formula, symmetry, system, theory, remark, result
Sr2Cu3InGe4, #115, -, DFT-r2SCAN, -, interband imaginary permittivity ε″ at 0.5 eV 62; interband imaginary permittivity ε″ at 0.75 eV 27; interband imaginary permittivity ε″ at 1 eV 16; interband imaginary permittivity ε″ at 1.25 eV 11; interband imaginary permittivity ε″ at 1.5 eV 12; interband imaginary permittivity ε″ at 2 eV 14
Ag2BeSnS4, #82, "Sr at the Ag position (SrAg), Wyckoff site 2a, (x, y, z) = (0, 0, 0), atomic chemical potentials minimizing the defect formation energy", r²SCAN with HSE06 band edges, further charges may be stable, formation energy for EF in the middle of the band gap 1.28 eV